Simulation summary

- Nb3Bi5O16 (space group P2): r2SCAN total magnetic moment 0.00 μB per formula unit
- HfMn2S4 (space group P4122): r2SCAN total magnetic moment 0.00 μB per formula unit
- Cu2Nb2B (space group P21/m): r2SCAN total magnetic moment 0.00 μB per formula unit
- RhMgKF6 (space group F-43m): rev-vdW-DF2 total magnetic moment 0.00 μB per formula unit
- CrZnCsF6 (space group Imma): r2SCAN (remark: another spin order may be lower) total magnetic moment 3.00 μB per formula unit
- AlCoMn (space group I4mm): WC total magnetic moment 2.88 μB per formula unit
- Tm12Fe3In2 (space group I4/mmm): r2SCAN (remark: 4f moments left out) total magnetic moment 0.00 μB per formula unit
- ZrKCs2F6 (space group R-3): r2SCAN total magnetic moment 0.00 μB per formula unit
- InMgLi2 (space group F-43m): r2SCAN total magnetic moment 0.00 μB per formula unit
- AgPt4Eu (space group F-43m): HSE06 (remark: not the ground state) total magnetic moment 7.04 μB per formula unit
- BaB2C2 (space group I4/mcm): r2SCAN+rVV10 total magnetic moment 0.00 μB per formula unit
- NiSrF5 (space group P21/c): r2SCAN+U total magnetic moment 0.00 μB per formula unit
- FeCN3H6S2 (space group C2/c): HSE06+D3 total magnetic moment 0.00 μB per formula unit
- WMn (space group Pm-3m): r2SCAN (remark: not the ground state; doubtful) total magnetic moment 1.30 μB per formula unit
- Ba3Sr4Ag4 (space group Immm): r2SCAN total magnetic moment 0.12 μB per formula unit
- Co2DyBC (space group I4mm): HSE06 (remark: another spin order may be lower) total magnetic moment 5.26 μB per formula unit
- Ta3TeI7 (space group P63mc): HSE06+D3 total magnetic moment 0.00 μB per formula unit
- Nb2Sn3CdBa6O18 (space group I4mm): r2SCAN total magnetic moment 0.00 μB per formula unit
- TaThN3 (space group Cmcm): r2SCAN total magnetic moment 0.00 μB per formula unit
- TiTa3N6 (space group P21/m): r2SCAN total magnetic moment 0.00 μB per formula unit
- Li24RuNb7O32 (space group R3m): r2SCAN (remark: the magnetic order is undecided) total magnetic moment 3.00 μB per formula unit
- BeV2Ti2C4 (space group P3m1): r2SCAN total magnetic moment 0.00 μB per formula unit
- OsMg6S6O2 (space group I4/mmm): r2SCAN (remark: another spin order may be lower) total magnetic moment 2.00 μB per formula unit
- Lu2OSe2 (space group Pnma): r2SCAN+rVV10 total magnetic moment 0.00 μB per formula unit